{"formula": "ZnBa₂B₆O₁₂", "sg": "P1̄, #2", "case": "free carriers (electrons)", "xc": "HSE06 with spin–orbit coupling", "thermopower at 600 K for a doping level of 1e+18 cm⁻³ [uV/K]": -522, "thermopower at 600 K for a doping level of 1e+19 cm⁻³ [uV/K]": -325, "thermopower at 600 K for a doping level of 1e+20 cm⁻³ [uV/K]": -144, "thermopower at 600 K for a doping level of 1e+21 cm⁻³ [uV/K]": -28}